- KAu(IO3)4 (C2): r2SCAN high-frequency dielectric constant ε_∞ 4.01, frequency of the lowest-lying optic mode at the zone centre 57 1/cm, maximum phonon frequency ω_max at Γ (with NAC) 826 1/cm, mean wavenumber of the polar vibrational modes 112 1/cm